First-principles data

## Sb (0001)/orthorhombic perovskite-type LaScO$_3$ (001)
r²SCAN+rVV10 results
spacing: 2.70 Å

## Re (0001)/Pb-terminated tetragonal perovskite-type PbTiO$_3$ (100)
r²SCAN+rVV10 results
spacing: 2.43 Å